Simulation summary

PET-OMAD-S (machine-learned potential) predicts that rhombohedral ordered K2S0.5Se0.5 in #166 has a unit cell volume (hexagonal axes) of 626.3 Å³ and a number of atoms in the cell of 18.
DFT-r2SCAN gives LiMgSb in P63mc a unit cell volume (6 atoms) of 146.0 Å³.
PET-OMat-S (machine-learned potential) gives orthorhombic ordered Ge0.375Si0.625 in #35 a unit cell volume of 344.4 Å³ and a number of atoms in the cell of 16.
DFT-r2SCAN predicts that tetragonal TiBaO in #129 has a unit cell volume of 150.4 Å³ and a number of formula units Z of 2.
Stillinger-Weber (force field) predicts that orthorhombic ordered CdS0.5Te0.5 in #26 has a unit cell volume (8 atoms) of 232.8 Å³.
DFT-r2SCAN predicts that BaUO2Br5F in P1 has a unit cell volume (Z = 1) of 321.6 Å³.
rSCAN predicts that cubic AuIr in #221 has a unit cell volume of 32.09 Å³ and a number of formula units Z of 1.
r2SCAN+rVV10 predicts that CsCl-type OsTi has a unit cell volume of 29.00 Å³ and a number of atoms in the cell of 2.
MACE-MPA-0 (machine-learned potential) gives trigonal Zn2Cd2S3Se in #156 a unit cell volume of 192.9 Å³ and a number of formula units Z of 1.
DFT-r2SCAN predicts that cubic InFeMn6O2 in #225 has a unit cell volume of 551.2 Å³ and a number of atoms in the cell of 40.
DFT-r2SCAN gives BaSrZr2O6 in Cmmm a unit cell volume of 290.0 Å³ and a number of formula units Z of 2.
DFT-r2SCAN predicts that SrCa2Ga4 in Immm has a unit cell volume of 365.8 Å³, a number of atoms in the cell of 14 and a volume per atom of 26.13 Å³.
rev-vdW-DF2 gives Ru2Cl3Br3 in Amm2 a unit cell volume of 385.9 Å³ and a number of formula units Z of 2.
vdW-DF3-opt2 predicts that monoclinic Nb2SiS4F3 in #8 has a unit cell volume (Z = 4) of 803.6 Å³ and a volume per atom of 20.09 Å³.
LAK gives AuAg7InBi in Pm a unit cell volume of 222.0 Å³ and a number of formula units Z of 1.
MS0 gives cubic TlAlSc2 in #225 a unit cell volume (Z = 4) of 342.8 Å³ and a volume per atom of 21.43 Å³.
r2SCAN+rVV10 gives monoclinic TiCs2Te3 in #12 a unit cell volume (Z = 4) of 1081 Å³ and a volume per atom of 45.05 Å³.
PET-MAD-S 1.6 (machine-learned potential) gives orthorhombic Al3In3P3Sb2As in #38 a unit cell volume (48 atoms) of 1245 Å³.
rSCAN gives CuPt-ordered Ga2PAs in R3m a unit cell volume (hexagonal axes) of 260.4 Å³, a number of atoms in the cell of 12 and a volume per atom of 21.70 Å³.
SevenNet-0 (machine-learned potential) gives hexagonal PdIrV in #194 a unit cell volume (6 atoms) of 86.49 Å³.
BEEF-vdW gives monoclinic Ag3FrS2 in #12 a unit cell volume (12 atoms) of 421.1 Å³.
DFT-r2SCAN gives hexagonal Zr2HfN2Te in #194 a unit cell volume of 183.7 Å³, a number of formula units Z of 2 and a volume per atom of 15.31 Å³.
CHGNet 0.3.0 (machine-learned potential) predicts that orthorhombic InNi2Sb in #31 has a unit cell volume of 135.2 Å³ and a number of formula units Z of 2.
PET-OMAD-S (machine-learned potential) gives rhombohedral Ga5P2As2Sb in #160 a unit cell volume (hexagonal axes, 30 atoms) of 680.6 Å³.